Simulation summary

Crystal	Symmetry	Functional	Result
tetragonal Ru$_4$MoNb$_5$	P4/mmm, #123	vdW-DF3-opt2	unit cell volume (Z = 1) 158.5 Å³; volume per atom 15.85 Å³
BaCaNi2Ru2Ge4	C222	DFT-PBEsol	unit cell volume 363.3 Å³; number of formula units Z 2
monoclinic MgK$_2$SiS$_4$	P2$_1$, #4	r2SCAN+rVV10	unit cell volume 399.2 Å³; number of atoms in the cell 16; volume per atom 24.95 Å³
cubic Zn$_3$Zr$_3$O	Fd$\bar{3}$m, #227	DFT-PBEsol	unit cell volume (Z = 16) 1720 Å³
Lu5ScIrO12	P1	DFT-HSE06	unit cell volume (Z = 1) 239.4 Å³
monoclinic PbCa$_2$Cl$_6$	C2/m, #12	rVV10	unit cell volume 490.1 Å³; number of formula units Z 2
monoclinic CBr$_4$	-	r2SCAN+D3(BJ)	unit cell volume (160 atoms) 4805 Å³
tetragonal ZnCd$_4$Te$_5$	I$\bar{4}$m2, #119	AM05	unit cell volume 671.9 Å³; number of formula units Z 2